First-principles data

When tetragonal Hf2Pd intermetallic (I4/mcm, No. 140) is calculated with PBE, the cell volume V is 238.3 Å³ and the number of formula units Z is 4. When rutile-type ZrO2 is calculated with PBEsol, the volume of the conventional unit cell is 76.26 Å³ and the number of formula units Z is 2. We ran SevenNet-0 (machine-learned potential) on orthorhombic YGa intermetallic (Cmcm, No. 63) and found that its unit cell volume (Z = 4) is 193.1 Å³. We ran PET-MAD-S 1.6 (machine-learned potential) on Pb2SSe (R-3m) and found that its volume of the unit cell (hexagonal axes) is 337.5 Å³ and its number of formula units Z is 3. When Cs2GeCl6 (Fm-3m) is calculated with rev-vdW-DF2, the conventional cell volume (36 atoms) is 1059 Å³ and the volume per atom is 29.43 Å³. We ran N12 on trigonal NbHf2SiC4 (P3m1, No. 156) and found that its unit cell volume (Z = 1) is 107.9 Å³. When cubic RbBH4 (F-43m, No. 216) is calculated with r2SCAN, at 300 K with vibrations, the unit-cell volume is 363.4 Å³, the number of atoms in the cell is 24 and the volume per atom is 15.14 Å³. We ran MACE-MPA-0 (machine-learned potential) on monoclinic scandium tantalum niobium oxide Sc2TaNbO8 (P2, No. 3) and found that its conventional cell volume is 144.2 Å³ and its number of formula units Z is 1. We ran PBEsol on monoclinic Ba8ZnGa2 intermetallic (C2/m, No. 12) and found that its conventional cell volume (22 atoms) is 878.4 Å³. When haydeeite (Cu3Mg(OH)6Cl2) is calculated with vdW-DF3-opt2, the cell volume (18 atoms) is 193.0 Å³. When monoclinic lanthanum gallium germanide La2GaGe3 (C2, No. 5) is calculated with vdW-DF2 (remark: doubtful: it relaxed to a cell whose proportions differ from the given one's by over 8%), the unit cell volume (Z = 2) is 321.2 Å³. When Na2Al2SSe3 (P3m1) is calculated with PET-OMAD-S+D3(BJ) (machine-learned potential), the volume of the unit cell is 187.2 Å³ and the number of atoms in the cell is 8. When tetragonal aluminum tin selenide Al2SnSe (I-42d, No. 122) is calculated with TM, the volume of the conventional unit cell (16 atoms) is 420.8 Å³ and the volume per atom is 26.30 Å³. We ran r²SCAN on zinc-blende TlP and found that its unit cell volume (8 atoms) is 220.9 Å³ and its volume per atom is 27.61 Å³. When cubic cesium aluminum titanium oxide CsAlTiO4 (F-43m, No. 216) is calculated with PBE, the conventional cell volume (Z = 4) is 568.7 Å³. We ran optB88-vdW on monoclinic V2W2S7Se (Pm, No. 6) and found that its unit cell volume is 220.0 Å³, its number of formula units Z is 1 and its volume per atom is 18.34 Å³. When K2Cd2STeSe (Cm) is calculated with MS-B86bl, the unit-cell volume (Z = 2) is 470.4 Å³. When BeAgAuSiS4 (I-4) is calculated with PET-OMat-S (machine-learned potential), the cell volume is 308.6 Å³ and the number of atoms in the cell is 16. We ran r²SCAN on rhombohedral Rb2Al(IO3)6 (R-3, No. 148) and found that its cell volume V (hexagonal axes) is 1267 Å³ and its number of atoms in the cell is 81. We ran SevenNet-l3i5 (machine-learned potential) on cuprite-type Ag2O (Pn-3m, No. 224) and found that its unit-cell volume (6 atoms) is 113.6 Å³. When orthorhombic barium lutetium oxide BaLu2O4 (Pnma, No. 62) is calculated with r²SCAN, the conventional cell volume (Z = 4) is 415.0 Å³. When tetragonal barium lead hafnium oxide Ba2PbHfO6 (P4/mmm, No. 123) is calculated with PBEsol, the conventional cell volume is 151.5 Å³ and the number of formula units Z is 1. When orthorhombic magnesium yttrium oxide MgY2O4 (Imma, No. 74) is calculated with r²SCAN, the unit-cell volume (28 atoms) is 391.4 Å³. When rhombohedral Cd5Te4S (R3m, No. 160) is calculated with r²SCAN, the unit cell volume (hexagonal axes) is 993.6 Å³ and the number of formula units Z is 3. When KN3 (R-3m) is calculated with PBEsol, the unit cell volume (hexagonal axes) is 241.8 Å³ and the number of atoms in the cell is 12. When trigonal lithium zirconium fluoride Li2ZrF6 (P-31m, No. 162) is calculated with r2SCAN0, the cell volume V (Z = 1) is 96.75 Å³ and the volume per atom is 10.75 Å³. When CuCo2O3 (P3m1) is calculated with HSE06, the volume of the conventional unit cell (6 atoms) is 62.88 Å³ and the volume per atom is 10.48 Å³. When trigonal Ge3S2Te4 (P3m1, No. 156) is calculated with rev-vdW-DF2, the conventional cell volume is 223.3 Å³, the number of formula units Z is 1 and the volume per atom is 24.82 Å³. When Ir2Pd (P-3m1) is calculated with LDA, the volume of the unit cell (Z = 2) is 83.52 Å³. When rhombohedral calcium titanium oxide CaTiO2 (R-3m, No. 166) is calculated with r2SCAN+U, the volume of the unit cell (hexagonal axes, 12 atoms) is 143.8 Å³. When Zr2O (Pnnm) is calculated with PBEsol, the unit cell volume (6 atoms) is 92.62 Å³. We ran PBEsol on orthorhombic Na3Ba2CaP2Sb (Amm2, No. 38) and found that its cell volume is 496.6 Å³ and its number of formula units Z is 2.